DFT results

When monoclinic Ca1 La2 Se4 Y1 (No. 10) is calculated with r2SCAN+rVV10, the Fermi-level DOS projected onto Ca 3d orbitals (per eV per Ca atom) is 0.22, the Fermi-level DOS projected onto La 5d orbitals (per eV per La atom) is 0.98, the Fermi-level DOS projected onto La 4f orbitals (per eV per La atom) is 0.19, the Fermi-level DOS projected onto Y 4d orbitals (per eV per Y atom) is 0.67 and the Fermi-level DOS projected onto Se 4p orbitals (per eV per Se atom) is 0.068.

We ran r2SCAN+rVV10 on BaIn2As2 (P63/mmc) and found that its Fermi-level DOS projected onto Ba 5d orbitals (per eV per Ba atom) is 0.00, its Fermi-level DOS projected onto In 5s orbitals (per eV per In atom) is 0.001, its Fermi-level DOS projected onto In 5p orbitals (per eV per In atom) is 0.00, its Fermi-level DOS projected onto As 4s orbitals (per eV per As atom) is 0.00 and its Fermi-level DOS projected onto As 4p orbitals (per eV per As atom) is 0.002.

When Sc2MgZr (P4mm) is calculated with r²SCAN, the Fermi-level DOS projected onto Sc 3d orbitals (per eV per Sc atom) is 0.49 and the Fermi-level DOS projected onto Zr 4d orbitals (per eV per Zr atom) is 0.69.

We ran r²SCAN on tetragonal Ag1 Sc2 Sn4 (No. 139) and found that its Fermi-level DOS projected onto Sc 3d orbitals (per eV per Sc atom) is 0.58, its Fermi-level DOS projected onto Ag 4d orbitals (per eV per Ag atom) is 0.049, its Fermi-level DOS projected onto Sn 5s orbitals (per eV per Sn atom) is 0.079 and its Fermi-level DOS projected onto Sn 5p orbitals (per eV per Sn atom) is 0.32.

We ran r2SCAN+rVV10 on monoclinic Ag2 Cl5 I2 (No. 12) and found that its Fermi-level DOS projected onto Ag 4d orbitals (per eV per Ag atom) is 0.55, its Fermi-level DOS projected onto I 5p orbitals (per eV per I atom) is 0.45 and its Fermi-level DOS projected onto Cl 3p orbitals (per eV per Cl atom) is 0.29.

We ran r²SCAN on orthorhombic Ca2 Ge1 Ni2 (No. 43) and found that its Fermi-level DOS projected onto Ca 3d orbitals (per eV per Ca atom) is 0.24, its Fermi-level DOS projected onto Ni 3d orbitals (per eV per Ni atom) is 0.29, its Fermi-level DOS projected onto Ge 4s orbitals (per eV per Ge atom) is 0.025 and its Fermi-level DOS projected onto Ge 4p orbitals (per eV per Ge atom) is 0.30.

When orthorhombic B3 Cr1 W3 (No. 63) is calculated with r²SCAN, the Fermi-level DOS projected onto W 5d orbitals (per eV per W atom) is 0.46, the Fermi-level DOS projected onto Cr 3d orbitals (per eV per Cr atom) is 0.94 and the Fermi-level DOS projected onto B 2p orbitals (per eV per B atom) is 0.058.

We ran r²SCAN on tetragonal Fe1 Ti4 (No. 139) and found that its Fermi-level DOS projected onto Ti 3d orbitals (per eV per Ti atom) is 0.81 and its Fermi-level DOS projected onto Fe 3d orbitals (per eV per Fe atom) is 0.34.